Simulation summary

Q: What does r²SCAN give for Sc5Pd4Si6 (Immm)?
A: The formation energy is -0.99 eV per atom.